When tetragonal Ta5Pd in P4/mmm is calculated with PBEsol, the density of states N(E) averaged over approximately E_F ± 0.2 eV is 0.965 states/eV per atom, the Hill shear modulus is 60.10 GPa, the E_VRH is 164.8 GPa, the elastic modulus C11 is 276.5 GPa, the elastic modulus C12 is 206.2 GPa and the elastic modulus C13 is 170.4 GPa.